We ran the Wannier-Mott model (on r²SCAN's masses and permittivity) on La₃N₃O₂Si in Fmm2, orthorhombic (remark: by the Wannier-Mott model) and found that its theoretical excitonic binding energy entering the optical bandgap is 0.18 eV.